Computed values

At the r2SCAN+U level, the FeCsBP$_3$O$_{11}$ (001) surface (Pnma, No. 62) (terminated by 2 O, with O beneath, from the bulk band edges) shows a surface ionization potential (IP) of 8.16 eV. At the r²SCAN level, the (0001) surface of NiGeO3 (R-3) (13.6 Å film) shows a surface ionization potential (IP) of 5.38 eV. At the r2SCAN+U level, the Cr$_2$Al$_4$O$_9$ (0001) surface (P-3c1, No. 165) (Al-terminated, with 3 O beneath, from the bulk band edges) shows a surface ionization potential (IP) of 5.98 eV. At the r2SCAN+rVV10 level, the ordered CdTe$_{0.75}$Se$_{0.25}$ (001) surface (Pmm2, No. 25) (terminated by half a plane of Cd, with 2 Te beneath, from the bulk band edges) shows a surface ionization potential (IP) of 5.29 eV. According to GGA-PBEsol, neutral antisite S on the Te sublattice (next to 2 Mo and 1 W) in a sheet of MoWS$_2$Te$_2$ (36-atom cell) (remark: doubtful) has an ionization potential (IP) of 4.51 eV. According to TASK, a sheet of HfTeSe4 has an ionization potential (IP) of 5.80 eV. According to r²SCAN, a sheet of GaB3N2P2 (-2% uniaxial strain in its plane, at right angles to a shortest lattice vector) has an ionization potential (IP) of 5.37 eV. At the r2SCAN+U+rVV10 level, the MnSeO$_4$·5H$_2$O (011) surface (P-1, No. 2) (terminated by O (out of OH), with half a plane of H, H (out of OH) and H beneath, from the bulk band edges) shows a surface ionization potential (IP) of 6.07 eV.